According to DFT-r2SCAN, monoclinic ZnMoO4 (at 600 K) has a frequency below which heat is carried in 100 nm grains (50%) of 105 cm-1 and a frequency below which heat is carried in 100 nm grains (90%) of 704 cm-1. According to DFT-r2SCAN, Cs2ZrO3 (Cmcm) (at 300 K) has a frequency below which heat is carried in 100 nm grains (50%) of 221 cm-1 and a frequency below which heat is carried in 100 nm grains (90%) of 448 cm-1.